Calculated properties

[r2SCAN+rVV10] Cs2Li2NbTe4 (cesium lithium niobium telluride) (#21): unit cell volume = 652.7 Å³, number of atoms in the cell = 18
[PET-MAD-S 1.6 (machine-learned potential)] rock-salt YTe (Fm-3m): conventional cell volume = 233.0 Å³, number of formula units Z = 4, volume per atom = 29.13 Å³
[DFT-r2SCAN] LaPt2B2 (Fddd): unit-cell volume (Z = 8) = 641.6 Å³
[DFT-r2SCAN] Sc5As2 (Cmcm): unit cell volume (28 atoms) = 572.9 Å³
[MACE-MPA-0 (machine-learned potential)] AgAuGa2O4 (P-6m2): unit cell volume (Z = 1) = 100.9 Å³
[r2SCAN+rVV10] Mg2CrV2O6 (C2): cell volume V = 215.8 Å³, number of formula units Z = 2
[PET-MAD-S 1.6 (machine-learned potential)] InGa2AlSb4 (indium gallium aluminum antimonide) (#82): cell volume = 487.9 Å³, number of formula units Z = 2
[DFT-r2SCAN] orthorhombic Ni2Si: unit cell volume = 127.8 Å³, number of formula units Z = 4
[DFT-r2SCAN] Hf2TiN4 (hafnium titanium nitride) (#12): volume of the unit cell = 311.9 Å³, number of atoms in the cell = 28
[DFT-PBEsol] Mg2Li3NiIn2 intermetallic (#115): volume of the conventional unit cell (Z = 1) = 133.9 Å³
[DFT-PBEsol] Co2Ni2InSb (P-6m2) (remark: not the ground state): cell volume = 80.21 Å³, number of atoms in the cell = 6
[DFT-HSE06] Ca5Pt2Sn intermetallic (#140): unit-cell volume = 897.1 Å³, number of atoms in the cell = 32, volume per atom = 28.04 Å³